formula & space group & theory & result \\
\hline
trigonal PbSiGe2 & P3m1, no. 156 & DFT-PBEsol & unit cell volume (8 atoms) 207.8 Å³ \\
rhombohedral Zr5C3Si2 & R-3m, no. 166 & PET-OMat-S (machine-learned potential) & unit cell volume (hexagonal axes, Z = 3) 469.6 Å³ \\
orthorhombic MgZr3 & Pmm2, no. 25 & DFT-PBEsol & unit cell volume 88.12 Å³; number of formula units Z 1 \\
orthorhombic magnesium silicon nitride & - & DFT-PBEsol & unit cell volume 170.6 Å³; number of formula units Z 4 \\